First-principles data

Compound; Symmetry; Theory; Result
cubic IrP3(100) on tetragonal BaTiO3(100); -; r2SCAN+rVV10 with HSE06 band edges; "valence offset (film less substrate) 2.40 eV; conduction offset (film less substrate) -0.19 eV"
HgNpO8Te2; #12; r2SCAN+rVV10; distance to the next valence band of its spin 0.60 eV